{"formula": "Ba2Cu2Cd2S5", "sg": "C2/m", "case": "-2% uniaxial strain along [001]", "xc": "r2SCAN", "distance from Cu to its farthest first-shell neighbor [Å]": 2.286, "average transverse strain [%]": 0.456}